| compound | symmetry | functional | absorption of a small sphere in water (400 to 700 nm) [μm²/μm³] | absorption of a small sphere in water (700 to 1350 nm) [μm²/μm³] |
|---|---|---|---|---|
| cubic Ti3Te | Pm-3m | DFT-r2SCAN | 17 | 4.7 |
| ScPt5Sb | P4/mmm | DFT-r2SCAN | 9.6 | 2.2 |
| orthorhombic BaLaAg4 | Pmmm | DFT-r2SCAN | 36 | 6.5 |
| ScTeSe4 | C2/m | r²SCAN+rVV10 | 6.0 | 5.8 |
| tetragonal NbFe4Si2 | P42/mnm | DFT-r2SCAN | 13 | 4.6 |
| BaPtZn3 | Cmcm | DFT-r2SCAN | 29 | 5.5 |
| Sc2Ni3Ga | P63/mmc | DFT-r2SCAN | 17 | 4.2 |
| rhombohedral Ca4LaY3Se8 | R-3m | r²SCAN+rVV10 | 11 | 32 |
| trigonal Hf8C3P2N3 | P-3m1 | DFT-r2SCAN | 22 | 5.5 |
| orthorhombic Pd2PtTe2 | Ibam | DFT-r2SCAN | 20 | 5.8 |
| tetragonal Yb7Co4InGe12 | P4/m | DFT-r2SCAN | 13 | 6.7 |
| orthorhombic BaPd2Si2 | Cmcm | DFT-r2SCAN | 21 | 8.1 |